First-principles data

compound & space group & system & functional & incompressibility [GPa] \\
\hline
MgGeN$_2$ (magnesium germanium nitride) & R$\bar{3}$m & biaxially strained by +3% in the (0001) plane & PBEsol & 155 \\